Computed values

- GdTiO3 [Pnma], (100) surface: r2SCAN+U anion-site hydrogen adsorption energy ΔE_ads 0.67 eV